Calculated properties

formula, symmetry, functional, result
CaLaCrWO6, Pc, r2SCAN+U shifted to the HSE06 gap, refractive index at long wavelengths 2.38; electronic permittivity 5.66; refractive index at 589 nm 2.16; birefringence at long wavelengths 0.065; birefringence at 589 nm 0.230; onset of direct absorption at 1 per μm 1.58 eV
RbTlCl₂F₂, Cmcm, r2SCAN+rVV10 shifted to the HSE06 gap, refractive index at long wavelengths 1.68; electronic permittivity 2.81; refractive index at 589 nm 1.71; birefringence at long wavelengths 0.220; birefringence at 589 nm 0.251; Abbe number 25